DFT results

Q: What does MACE-MPA-0 (machine-learned potential) give for Y3TaSe7 (space group Cmcm, no. 63)?
A: The unit cell volume is 1162 Å³ and the number of atoms in the cell is 44.

Q: What does r²SCAN give for Ca2BN (space group Pnma, no. 62)?
A: The unit cell volume (Z = 4) is 285.8 Å³.

Q: What does r2SCAN+D3(BJ) give for Al5P4Sb (space group Cm)?
A: The unit cell volume is 435.9 Å³ and the number of atoms in the cell is 20.

Q: What does MACE-MPA-0 (machine-learned potential) give for Ca3Cu6As3SbP2 (space group P31m, no. 157)?
A: The volume of the unit cell (15 atoms) is 296.0 Å³ and the volume per atom is 19.74 Å³.

Task: estimate the PBEsol+D3 result for As2Te3 (space group C2/m, no. 12).
Answer: unit-cell volume (Z = 2) 272.4 Å³ and volume per atom 27.24 Å³

Task: estimate the r2SCAN0 result for Y8OsSi7O28 (space group Cm, no. 8).
Answer: cell volume V 1151 Å³ and number of atoms in the cell 88

Task: estimate the PBE+U result for KBiV2O7 (space group Pmc21).
Answer: unit cell volume (22 atoms) 298.3 Å³

Task: estimate the SevenNet-l3i5 (machine-learned potential) result for LaAsO4 (space group Cmc21).
Answer: unit cell volume (24 atoms) 308.8 Å³

Q: What does EAM (force field) give for NiFe (space group Cccm, no. 66)?
A: The cell volume V is 170.1 Å³ and the number of formula units Z is 8.

Task: estimate the r²SCAN result for MgGa3 (space group Pmm2, no. 25).
Answer: conventional cell volume (4 atoms) 73.20 Å³ and volume per atom 18.30 Å³

Q: What does r²SCAN give for HfCu2Si2 (space group P4/nmm, no. 129)?
A: The volume of the conventional unit cell is 286.6 Å³ and the number of atoms in the cell is 20.

Task: estimate the GGA-PBE result for Bi2Te3 (space group Fddd).
Answer: volume of the unit cell 3030 Å³, number of atoms in the cell 80 and volume per atom 37.87 Å³